Within r2SCAN+rVV10, SnB2O3F2 (P31m, No. 157) is found to have an E above hull of 0.0 meV/atom, an E_coh per atom of 5.87 eV/atom, a crystallographic density Dx of 4.60 g/cc and a spin-orbit-corrected formation energy per atom of -2.563 eV/atom. Within r2SCAN, AuScSnSeS2 (Cmcm, No. 63) is found to have an E above hull of 82 meV/atom, an E_coh per atom of 4.22 eV/atom, a crystallographic density Dx of 5.98 g/cc and a spin-orbit-corrected formation energy per atom of -1.017 eV/atom. Within r2SCAN+rVV10, C4H3BrN2 (P21/c) is found to have an E above hull of 359 meV/atom, an E_coh per atom of 4.81 eV/atom and a crystallographic density Dx of 2.21 g/cc. AgRhSe2 (R-3m, No. 166) was studied in r2SCAN, where its E above hull equals 30 meV/atom, its E_coh per atom equals 3.70 eV/atom and its crystallographic density Dx equals 6.86 g/cc. Within r2SCAN+rVV10, Bi2SnTe4 (Cmcm, No. 63) is found to have an E above hull of 69 meV/atom, an E_coh per atom of 2.86 eV/atom, a crystallographic density Dx of 7.19 g/cc and a spin-orbit-corrected formation energy per atom of -0.148 eV/atom. Experimentally, Bi2SnTe4 (R-3m) has a formation enthalpy of -170.5 kJ/mol (298 K, EMF). Experimentally, Bi2SnTe4 (trigonal, R-3m) has a density of 7.49 g/cm³ (calculated from lattice parameters). Within r2SCAN, NaBeH3 (P2_1/c, No. 14) is found to have an E above hull of 12 meV/atom, an E_coh per atom of 2.63 eV/atom and a crystallographic density Dx of 1.08 g/cc. Within r2SCAN+rVV10, C10H18O7 (P2_1, No. 4) is found to have an E above hull of 193 meV/atom, an E_coh per atom of 4.46 eV/atom and a crystallographic density Dx of 1.46 g/cc. SrCaZnSbAs (Cmc21) was studied in r2SCAN+rVV10, where its E above hull equals 73 meV/atom, its E_coh per atom equals 3.37 eV/atom, its crystallographic density Dx equals 4.70 g/cc and its spin-orbit-corrected formation energy per atom equals -1.027 eV/atom.